First-principles data

compound & space group & method & longest distance from Sr to its first shell of neighbours [Å] \\
\hline
SrCo$_{2}$O$_{3}$ & Cmmm & r2SCAN meta-GGA & 2.662 \\